Calculated properties

hexagonal HfZrVN3 [P63mc] / HSE (remark: doubtful: it includes the strain energy of another functional's geometry) / formation energy -1.4 eV per atom
orthorhombic Ti6MnRh5 [Cmmm] / r²SCAN / formation energy -0.7 eV per atom
alpha-sodium tetrathiophosphate / r²SCAN / formation energy -1.1 eV per atom
hexagonal Zr6SnPb [P-6m2], superlattice period 1 + 1 / r²SCAN / formation energy -0.3 eV per atom